Calculated properties

* B2CoFe5 in C2/m, monoclinic: r2SCAN net magnetic moment 14.33 μB per formula unit
* B2KNaO4 in P2_1/m, monoclinic: HSE06 magnetic moment 0.00 μB/formula unit
* full-Heusler AlCo2Cr: PBE total magnetization per formula unit 3.0 Bohr magnetons
* La2MnNiO6 in Fm-3m, cubic: PBE total spin moment 5.0 μB/formula unit
* CeNiO3 in R-3c, rhombohedral: PBEsol magnetic moment 0.37 μB/formula unit
* Ag4BiLi8Sb3 in P-43m, cubic: r²SCAN+rVV10 magnetic moment per formula unit 0.00 μB
* strontium zinc oxide in Pnma, orthorhombic: r2SCAN net moment per formula unit 0.00 μB
* In2Nb4O11 in R-3c: r2SCAN magnetic moment 0.00 μB/formula unit
* ClEr3O4 in Cmcm, orthorhombic: r2SCAN (remark: 4f moments left out) total spin moment per formula unit 0.00 μB
* Pa2Br8F in Immm: r²SCAN+rVV10 magnetic moment per formula unit 0.00 μB
* AlITe in Pnnm, orthorhombic: r²SCAN+rVV10 total spin moment 0.00 μB/formula unit
* AuHgMn in P4/nmm, tetragonal: r2SCAN total magnetization per formula unit 4.5 Bohr magnetons
* ZnIn5N6 in P31m: r²SCAN+rVV10 total magnetic moment 0.00 μB per formula unit
* B5N15NaSr14 in P4/m, tetragonal: r2SCAN (remark: the magnetic order is undecided) magnetic moment 1.00 μB/formula unit
* Ac2LiNiO6 in Fm-3m, cubic: r2SCAN total magnetic moment 1.0 μB/formula unit
* FeNiO2 in P4/mmm, tetragonal: PBEsol (remark: another spin order may be lower) net moment per formula unit 5.57 μB
* BeMg2O3 in P-62m, hexagonal: r2SCAN magnetic moment 0.00 μB/formula unit
* Hg2Sn2Sb3P in C2: r²SCAN+rVV10 net moment per formula unit 0.00 μB
* AlGeSe in R-3m, rhombohedral: r²SCAN+rVV10 net magnetisation 0.00 μB per formula unit
* Li9Ge2 in C2/m: PBEsol total magnetic moment 0.00 μB per formula unit
* CeMn2Se6Tl3 in C2/m, monoclinic: r²SCAN+rVV10 total spin moment per formula unit 9.01 μB
* Rh5Sn7 in I4mm, tetragonal: r2SCAN total magnetic moment 0.00 μB per formula unit
* As3Ca7 in P6_3mc, hexagonal: PBE net magnetic moment 2.96 μB/formula unit
* Mn2O7Zn3 in Cmc2_1, orthorhombic: r²SCAN+U magnetic moment 6.0 μB per formula unit